Computed values

According to r²SCAN, MgCN₂ (magnesium carbodiimide) (space group P6₃/mmc, No. 194) has a V_zz(Mg) of 0.59 ×10²¹ V/m², a magnesium electric field gradient (EFG) asymmetry parameter of 0.00, an absolute value of the nuclear quadrupole coupling constant of magnesium of 2.83 MHz, a maximum magnesium nuclear quadrupole resonance (NQR) frequency of 0.848 MHz, a V_zz(C) of -4.53 ×10²¹ V/m² and a carbon electric field gradient (EFG) asymmetry parameter of 0.00.
At the r²SCAN+rVV10 shifted to the HSE06 gap level, SiSe₂ (silicon(IV) selenide) (space group P2₁/c, No. 14) shows a refractive index at 589 nm for light polarized at 9° to a of 2.38, a refractive index along the b axis at 589 nm of 2.54 and a refractive index approximately perpendicular to (001) at a wavelength of 589 nm of 2.59.
According to r²SCAN, TiVGeC (space group P6₃mc, No. 186) has a N(E_F) of 0.43 per eV per atom.
At the MS-PBEl level, Na₂YScS₄ (sodium yttrium scandium sulfide) (space group P3̄m1, No. 164) shows a calculated band gap of 2.40 eV.